The (121) surface of VO (space group Pmmn) (ending in VO over VO) was studied in r²SCAN+U, where its outer atoms move out from slab middle (V) equals -0.14 Å and its outer atoms move out from slab middle (O) equals -0.10 Å.
Within DFT-r2SCAN, monoclinic In₂Al intermetallic (space group P2₁/m) is found to have a net magnetic moment of 0.00 μB/atom.
Within DFT-r2SCAN, BaRh2Sn (space group Pmmn) is found to have an interband ε2 (3 eV) of 11 and an interband ε2 (5 eV) of 3.6.
A (001) slab of monoclinic barium titanate (space group C2/c) (11.9 Å slab) was studied in DFT-r2SCAN, where its surface electron affinity equals 1.36 eV. In the lab, BaTiO3 (P4mm) shows a surface electron affinity of 3.82 eV.
monoclinic YCsAs₂S₇ (space group C2) was studied in r²SCAN+rVV10, where its field gradient Vzz (Cs) equals 4.54 ×10²¹ V/m², its field gradient's asymmetry (Cs) equals 0.50, its quadrupole coupling size (Cs) equals 0.377 MHz, its highest NQR line (Cs) equals 0.079 MHz, its field gradient Vzz (Y) equals 1.97 ×10²¹ V/m² and its field gradient's asymmetry (Y) equals 0.98.
tetragonal Ca₂Cu₃AuGe₄ (calcium copper gold germanide) (space group P-4m2) was studied in DFT-r2SCAN, where its elastic constant (C11) equals 123 GPa, its elastic constant (C12) equals 52.8 GPa, its elastic constant (C13) equals 75.7 GPa, its elastic constant (C33) equals 139 GPa, its elastic constant (C44) equals 27.3 GPa and its elastic constant (C66) equals 30.2 GPa.
Within DFT-r2SCAN, rhombohedral MgHgS₂ (magnesium mercury sulfide) (space group R3m) is found to have an elastic constant (C11) of 88.4 GPa, an elastic constant (C12) of 48.4 GPa, an elastic constant (C13) of 41.1 GPa, an elastic constant (C33) of 91.7 GPa, an elastic constant (C44) of 14.8 GPa and an elastic constant (C14) of -7.7 GPa.
monoclinic Ta₃WSe₈ (tantalum tungsten selenide) (space group Cm) was studied in r²SCAN+rVV10, where its resistivity times mean free path along worst axis equals 187 ×10⁻¹⁶ Ω m² and its spin polarisation of current equals 62 %.
Within r²SCAN+rVV10, melt-quenched amorphous Sn₀.₇₉Si₀.₁₃Zn₀.₀₈O₁.₉₂ (remark: a learned potential made the glass) is found to have an electronic dielectric constant of 3.96 and a static dielectric constant of 15.2.
Within r²SCAN+U, orthorhombic CsNpNbO₆ (cesium neptunium niobium oxide) (space group Imma) is found to have an electrons per atom (filled shells, Nb 4d) of 2.4, a band centre from the valence band top (filled shells, Nb 4d) of -3.55 eV, an electrons per atom (filled shells, O 2p) of 4.7 and a band centre from the valence band top (filled shells, O 2p) of -2.11 eV.
The 193Ir nuclear gamma resonance (NGR) spectrum of monoclinic Sr₂Ir₃Al₉ intermetallic (space group C2/c) was studied in DFT-r2SCAN, where its mean isomer shift against Ir metal equals 0.45 mm/s.
Within the study of adsorption in HSE06+D4 (starting from r²SCAN+rVV10's structures), a (100) slab of tetragonal NbCs₂SeBr₅ (space group I4mm) is found to have an adsorption energy of H by HSE06+D4 of 0.06 eV.
monoclinic SrB₂S₄ (space group Cc) was studied in DFT-r2SCAN, where its calculated band gap equals 3.02 eV.
hexagonal BaBe₃O₄ (barium beryllium oxide) (space group P-62c) was studied in DFT-HSE06, where its calculated least direct gap equals 5.97 eV.
Within DFT-r2SCAN, monoclinic pentavanadium octasulfide (space group C2/m) is found to have a mean phonon frequency of 252 cm-1, a Debye temperature of the mean phonon frequency of 483 K, a widest phonon gap of 40 cm-1, a zero point energy of 46.8 meV/atom and an isochoric specific heat at 298 K of 0.556 J/(g K).
Within r²SCAN+rVV10 shifted to the HSE06 gap, PbTe2 (space group Pnnm) is found to have a refractive index at 589 nm (along a) of 4.08, a refractive index at 589 nm (along b) of 3.05 and a refractive index at 589 nm (along c) of 3.93.
Within r²SCAN-L, a neutral Ta vacancy in TaNb2N3 (space group Imm2) (24-atom cell) is found to have a density of states within about 0.4 eV of the Fermi level of 0.277 states/eV per atom.
orthorhombic calcium thioaluminate (space group Fddd) was studied in r²SCAN shifted to the HSE06 gap, where its onset of direct absorption at 1 per μm equals 5.12 eV, its calculated onset above band gap equals 0.54 eV, its onset of direct absorption at 10 per μm equals 5.58 eV, its direct absorption at 589 nm equals 0.00 per μm and its efficiency of an ideal solar cell 0.5 μm thick by direct absorption equals 0.0 %.
Within r²SCAN+rVV10, Cs3Sn2I2Br5 (space group I4/mmm) is found to have a mean electron effective mass of 0.27 m_e.
tetragonal NbRu₂Zn intermetallic (space group P4/mmm) was studied in DFT-r2SCAN, where its shear modulus equals 98.9 GPa, its Young's modulus equals 260 GPa, its Poisson ratio equals 0.31, its density equals 10.3 g/cm³, its hydrostatic bulk modulus equals 231 GPa and its universal anisotropy index equals 0.13.
tetragonal W₄Mo₅ intermetallic (space group I4/mmm) was studied in DFT-r2SCAN, where its plasma frequency equals 7.41 eV, its rms Fermi velocity equals 8.48 ×10⁵ m/s, its resistivity times mean free path equals 8.11 ×10⁻¹⁶ Ω m², its lowest plasma frequency equals 7.27 eV, its highest plasma frequency equals 7.68 eV and its resistivity times mean free path along best axis equals 7.54 ×10⁻¹⁶ Ω m².
orthorhombic Al₃PdRh₂Zr₂Hf (space group Amm2) was studied in DFT-r2SCAN, where its states at the Fermi level equals 0.47 per eV per atom.
Within DFT-r2SCAN, monoclinic Cs₃CaV₂O₈ (cesium calcium vanadium oxide) (space group C2/m) is found to have a plasma frequency of 0.59 eV, a rms Fermi velocity of 0.79 ×10⁵ m/s, a resistivity times mean free path of 122 ×10⁻¹⁶ Ω m², a lowest plasma frequency of 0.30 eV, a highest plasma frequency of 0.87 eV and a resistivity times mean free path along best axis of 61.8 ×10⁻¹⁶ Ω m².
Within r²SCAN+U, cubic NiSr₄Sb₃O₁₂ (space group Im-3m) is found to have a mean Bader basin volume (Sr) of 16.7 Å³, a mean Bader basin volume (Ni) of 8.8 Å³, a mean Bader basin volume (Sb) of 9.2 Å³ and a mean Bader basin volume (O) of 13.5 Å³.